Pd3PtAg2S6 (P-3m1) by r2SCAN+SOC -> computed electronic band gap 0.75 eV
CoSn-type NiIn by r2SCAN, Reuss's bound at 300 K -> bulk modulus in the Reuss approximation at T = 300 K from the r2SCAN meta-GGA 111.0 GPa